DFT results

compound & symmetry & functional & remark & result \\
\hline
In2GeTe4 & I-42m & r2SCAN+rVV10 & - & volume-normalised absorption cross-section of a small spherical particle in water over 400–700 nm 8.0 μm²/μm³; volume-normalised absorption cross-section of a small spherical particle in water over 700–1350 nm 2.3 μm²/μm³ \\
MgSnN2 & Cm & hybrid DFT (HSE06) & doubtful & hole effective mass (harmonic mean over directions) 0.632 m_0 \\
LaMoN3 & R3c & DFT (r2SCAN) & - & ⟨q_Bader⟩(La) 2.01 e; ⟨q_Bader⟩(Mo) 2.30 e; ⟨q_Bader⟩(N) -1.44 e \\
In4Ga3AlP8 & P-4m2 & hybrid DFT (HSE06) & - & computed E_g 1.96 eV \\